First-principles data

1. TiAgCu4 (F-43m): r²SCAN+rVV10 unit cell volume (Z = 4) 313.5 Å³
2. SnSi (F-43m): r2SCAN unit-cell volume 217.8 Å³, number of formula units Z 4
3. LaPdPtZn (R3m): r2SCAN unit-cell volume (hexagonal axes) 246.7 Å³, number of formula units Z 3
4. AlSiO3 (P-31m): r²SCAN0 unit cell volume 105.7 Å³, number of atoms in the cell 10
5. PbCdSSe (R3m): r2SCAN cell volume (hexagonal axes, 12 atoms) 295.9 Å³
6. Li2HgS2 (Pna21): r²SCAN+rVV10 volume of the conventional unit cell 387.0 Å³, number of atoms in the cell 20
7. BaAuGe2 (R-3m): MS2 cell volume (hexagonal axes) 291.5 Å³, number of atoms in the cell 12, volume per atom 24.29 Å³
8. YRh2GeP (I4mm): r2SCAN cell volume V (Z = 2) 163.7 Å³, volume per atom 16.37 Å³
9. HfTi2C2 (R-3m): r2SCAN cell volume (hexagonal axes) 197.2 Å³, number of formula units Z 3, volume per atom 13.15 Å³
10. InAl4P4As (I-4): MACE-MPA-0 (machine-learned potential) unit cell volume 445.3 Å³, number of formula units Z 2
11. Fe4BeP (I422): r2SCAN unit cell volume (12 atoms) 127.4 Å³
12. CaRuGa4 (Pmma): r2SCAN unit cell volume 219.6 Å³, number of formula units Z 2